Computed values

Calculations on orthorhombic SrSnO3 (001) on a monoclinic Pb2O3 (100) substrate with r2SCAN+rVV10 yield a work of separation (WoS) of 0.898 J/m2, a shortest distance across the interface of 2.48 Å and an interfacial dipole energy of -0.162 eV.

Calculations on cubic Xe (110) on a hexagonal Ba4Ta2O9 (0001) substrate with r2SCAN+rVV10 yield a work of separation (WoS) of 0.226 J/m2, a shortest distance across the interface of 3.30 Å and an interfacial dipole energy of 0.290 eV.

Calculations on hexagonal Hf (0001) on a body-centered tetragonal In (101) substrate with r2SCAN+rVV10 yield a work of separation (WoS) of 2.72 J/m2, a shortest distance across the interface of 3.08 Å and a CPD of 0.658 eV.

Calculations on Fd-3m ZrW2(110) on Fd-3m LaRh2(110), fit 3 with r2SCAN+rVV10 yield a work of separation (WoS) of 5.11 J/m2, a shortest distance across the interface of 2.63 Å and a CPD of 0.179 eV.

Calculations on fcc Al (110) on a trigonal La2O2S (0001) substrate, fit 3 with r2SCAN+rVV10 (remark: this method failed a lab check: work of separation) yield a work of separation (WoS) of 0.941 J/m2.

Calculations on bcc Nb (100) on a cubic SrS (100) substrate with r2SCAN+rVV10 (remark: this method failed a lab check: work of separation) yield a work of separation (WoS) of 1.13 J/m2.

Calculations on tetragonal HfSiS (001) on a cubic Cs2TeCl6 (100) substrate, fit 2 with r2SCAN+rVV10 (remark: this method failed a lab check: work of separation) yield a work of separation (WoS) of 0.148 J/m2.

With r2SCAN+rVV10, we obtain for hexagonal Hf (0001) on a L12 VIr3 (111) substrate a work of separation (WoS) of 5.70 J/m2, a shortest distance across the interface of 2.60 Å and a CPD of -0.774 eV.